Calculated properties

r2SCAN meta-GGA gives triclinic Pt2Cu2Au3 (P-1) a density of states at the Fermi energy including spin-orbit interaction of 0.34 per eV per atom.
r2SCAN+rVV10 with HSE06 band edges predicts that the point defect F_S in monoclinic Ca2Sb2S5 (P21/c) (4e site, x = 0.5, y = 0.01, z = 0.65, in the growth limit that most favours the defect) has an E_f(q = +1, E_F = E_VBM) of 0.40 eV and an E_f(q = -1, E_F = E_VBM) of 2.62 eV.
r2SCAN+rVV10 predicts that Fm-3m KBr(110) on Fddd Sc2Te3(001) has a work of separation W_sep of 0.457 J/m2, a shortest distance across the interface of 2.70 Å and an interface dipole potential of -1.59 eV.
r2SCAN+rVV10 gives a rhombohedral PtSe2(0001) slab (R-3m) (Se-terminated, with Pt beneath, from the bulk band edges) a valence band maximum below the vacuum level of 5.3 eV.
r2SCAN+U gives orthorhombic Ba2Sr2Fe4O11 (Cmmm) (evaluated at temperature T = 600 K) (remark: metallic, and in good metals electrons carry most of the heat; the lattice part leaves out scattering by electrons, so may be too high) a κ_L,a of 2.0 W/m·K, a lattice contribution to the b-axis thermal conductivity of 1.9 W/m·K and a κ_L along c of 2.6 W/m·K.
r2SCAN meta-GGA gives Na8PbO6 (R-3) a cell volume per atom of 13 Å3/atom.
r2SCAN meta-GGA gives orthorhombic Nb2PdIn (Pmma) (remark: metallic, and in good metals electrons carry most of the heat) a B/G ratio of 3.05, a longitudinal wave velocity of 4.81 km/s, a transverse elastic wave velocity v_t of 2.30 km/s, a Debye-averaged speed of sound of 2.58 km/s, a θ_Debye of 295 K and a theoretical minimum κ_L of 0.77 W/m·K.
HSE06 with spin–orbit coupling predicts that rhombohedral ordered CdTe0.2S0.8 (R3m) has a Seebeck coefficient S of the undoped material at room temperature of -183 uV/K, a Seebeck coefficient S of the undoped material at 600 K of -121 uV/K and a Seebeck coefficient S of the undoped material at 900 K of -107 uV/K.